{"formula": "Pd4InAl3", "sg": "R-3m", "xc": "DFT (r2SCAN)", "Pd 4d PDOS at E_F (states/eV/Pd atom)": 0.21, "In 5s PDOS at E_F (states/eV/In atom)": 0.078, "In 5p PDOS at E_F (states/eV/In atom)": 0.29, "Al 3p PDOS at E_F (states/eV/Al atom)": 0.32}
{"formula": "Pd7Ni5", "sg": "C2/m", "case": "(100) surface, 5.4 Å film", "xc": "MEAM (force field)", "E_surf [J m-2]": 1.67}
{"formula": "Mg-Ag-Zn compound MgAgZn4", "sg": "F-43m", "xc": "DFT (r2SCAN)", "smallest zinc–zinc separation d_min [angstrom]": 2.53, "minimum Ag–Zn interatomic distance [angstrom]": 2.97, "minimum Mg–Zn interatomic distance [angstrom]": 2.98}
{"formula": "C30H22Cl4CuN8O4", "sg": "P-1", "xc": "hybrid DFT (HSE06)", "largest absolute integrated magnetization in any Cu atomic sphere [Bohr magnetons]": 0.70}
{"formula": "double perovskite barium magnesium tungstate", "sg": "Fm-3m", "case": "gap: HSE06, wavelength: 193, period: 100, width: 30, height: 150", "xc": "r²SCAN with the gap of HSE06, with independent particles", "193 nm refractive index (RI) of the film": 1.83, "film extinction coefficient at 193 nm": 1.38}
{"formula": "Ca4Sb2S(1 1 2)", "sg": "I-42d", "xc": "r²SCAN+rVV10", "remark": "may be polar", "E_surf [J m-2]": 0.73}
{"formula": "Bi2GdO4Cl", "sg": "P4/mmm", "xc": "r²SCAN and PBEsol", "frequency ω of the strongest infrared-active mode [1/cm]": 272, "I_IR of the strongest band [km/mol]": 4317, "combined IR intensity of all vibrational modes [km/mol]": 6905, "frequency of the highest polar LO mode [1/cm]": 523}
{"formula": "P63/mmc LaSeF(0001) on Pnma SrCaGe(001)", "xc": "r²SCAN+rVV10 with HSE06 band edges", "valence band discontinuity ΔE_v (positive if higher in the film) [eV]": -2.10, "conduction band discontinuity ΔE_c (positive if higher in the film) [eV]": -0.510}